Simulation summary

[DFT (r2SCAN)] Cu3FeS8 (R-3): unscreened Drude ħω_p = 3.33 eV, smallest principal value of unscreened ħω_p = 3.24 eV, solar absorptance of an opaque sample = 63 %, luminous transmittance T_lum for a 10 nm thin film = 55 %, hyperbolic spectral bandwidth Δ(ħω) = 0.00 eV, mean imaginary part of the interband dielectric function from 800 to 2500 nm = 11
[hybrid DFT (HSE06)] ThHf2N4 (Pnma, orthorhombic): E_form = -1.7 eV atom⁻¹
[r2SCAN+rVV10 and r2SCAN] CuGa5Te8 (C2): second-order elastic constant C11 = 75.0 GPa, second-order elastic constant C12 = 28.5 GPa, second-order elastic constant C13 = 10.9 GPa, second-order elastic constant C22 = 58.5 GPa, second-order elastic constant C23 = 28.2 GPa, second-order elastic constant C33 = 74.9 GPa
[hybrid DFT (HSE06)] C20H34N4O18U2 (P-1, triclinic): computed minimum direct band gap = 3.05 eV, bandgap calculated with spin–orbit coupling (SOC) = 2.85 eV, computed Eg^dir (with SOC) = 2.85 eV
[r2SCAN+rVV10] FrLi2P (Pmmn): ratio of bulk modulus to shear modulus = 1.73, longitudinal sound velocity = 3.03 km s⁻¹, speed of sound (transverse waves) = 1.73 km s⁻¹, Debye velocity = 1.93 km s⁻¹, Debye temp. = 195 K, glass limit of κ_lat = 0.42 W/(m·K)
[r2SCAN+U] ZnTiW(PO4)3 (R3c): me* (DOS) = 17 m_e, effective conduction band density of states (300 K) = 1.7e+21 cm⁻³, gap to the next-higher conduction band in the same spin channel = 0.00 eV, separation between the spin-up and spin-down conduction band minima = 0.19 eV, effective hole mass = 5.9 m_e, valence-band density-of-states effective mass = 6.4 m_e
[r2SCAN with HSE06 band edges] HgBeS2 (Pna21, orthorhombic), nitrogen incorporated on the sulfur sublattice, Wyckoff site 4a, (x, y, z) = (0.11, 0.16, 0.6), atomic chemical potentials minimizing the defect formation energy: formation energy (EF = Eg/2) = 2.69 eV
[PET-MAD-S 1.6 (machine-learned potential)] Mg2PtPd (I4/mmm) (remark: doubtful: it relaxed to a cell whose proportions differ from the given one's by over 8%; without LO-TO splitting): highest Γ-point phonon frequency = 298 cm-1
[DFT (r2SCAN)] SrMnGa (P4/nmm): density of states N(E) averaged over approximately EF ± 0.2 eV = 0.566 states/eV per atom, degree of spin polarisation around EF = 11.15 %, largest single-site spin moment (m_max) = 3.770 μ_B
[r2SCAN+rVV10] LaPrH2Cl4 (P-6m2, hexagonal) (remark: 4f levels left out): computed band-gap energy = 4.5 eV
[r2SCAN+rVV10] rhombohedral Ni3Se2(11-20) on top of tetragonal LiOH(001): shortest interfacial contact distance = 2.02 Å, interface dipole barrier = 2.72 eV
[r2SCAN + SOC] Mn3Pd4Pt (Cmmm, orthorhombic): magnetocrystalline anisotropy coefficient = 1.54 MJ/m³, E_MAE = 0.38 meV per magnetic atom, magnetocrystalline anisotropy field μ₀H_A = 9.7 T, κ (magnetic hardness) = 3.47, theoretical (BH)_max = 32 kJ/m³, spin magnetisation = 0.40 T
[r2SCAN+rVV10] RbYMgBr6 (P-31c, trigonal): per-atom electron population of the occupied Rb(4p) states = 6.0, Rb 4p-band center vs. VBM (occupied states) = -8.74 eV, per-atom electron population of the occupied Y(4d) states = 1.6, per-atom electron population of the occupied Br(4p) states = 5.6, Br 4p-band center vs. VBM (occupied states) = -1.04 eV
[hybrid DFT (HSE06)] MnSiO3 (Pbcn): computed band-gap energy = 4.2 eV
[DFT (r2SCAN)] chromium tetraboride (Immm, orthorhombic), (110) facet, terminated by 2 B over Cr: surface energy per unit area = 2.4 J m-2
[DFT (r2SCAN)] Sr3Ga3NbSi2O14 (P321): second-order elastic constant C11 = 156 GPa, second-order elastic constant C12 = 66.8 GPa, second-order elastic constant C13 = 74.8 GPa, second-order elastic constant C33 = 199 GPa, second-order elastic constant C44 = 54.0 GPa, second-order elastic constant C14 = -3.4 GPa